Computed values

Q: What does EAM (force field) give for CoTi4Zr in P4/mmm?
A: The volume of the conventional unit cell (Z = 1) is 104.5 Å³.